Simulation summary

## Fe1 Ni2 Zn1 in Fm$\bar{3}$m
DFT-r2SCAN results
conventional cell volume (16 atoms): 184.2 Å³

## Bi2 La3 Y1 in P$\bar{4}$m2
r2SCAN+rVV10 results
volume of the unit cell (6 atoms): 201.4 Å³